Computed values

When rhombohedral In$_{7}$P$_{2}$As$_{5}$ in R3m is calculated with PBE, the conventional cell volume (hexagonal axes) is 1205 Å³ and the number of formula units Z is 3.
When tetragonal SrPbSeS in P4/mmm is calculated with r2SCAN+rVV10, the volume of the conventional unit cell (4 atoms) is 112.8 Å³.